{"formula": "monolayer phosphorene supported on Td-MoTe2", "xc": "r2SCAN+rVV10 with HSE06 band edges", "remark": "this method failed a lab check: a barrier's change between two contacts, against spectra", "Schottky barrier Φn [eV]": 0.922, "Schottky barrier Φp [eV]": 0.595}
{"formula": "CdF2 (111) contacted by Ni2Si (001)", "xc": "r2SCAN+rVV10 with HSE06 band edges", "remark": "this method failed a lab check: a barrier's change between two metals on one substrate", "Schottky barrier Φn [eV]": 0.338, "Schottky barrier Φp [eV]": 4.89}
{"formula": "monolayer PtTe2 on TiTe2", "xc": "r2SCAN+rVV10 with HSE06 band edges", "remark": "this method failed a lab check: a barrier's change between two contacts, against spectra", "Schottky barrier Φn [eV]": 0.829, "Schottky barrier Φp [eV]": -0.178}
{"formula": "TiNi2Ga–InGaP2 (110) interface", "xc": "r2SCAN with HSE06 band edges", "remark": "this method failed its lab check", "Schottky barrier Φn [eV]": 0.51, "Schottky barrier Φp [eV]": 1.22}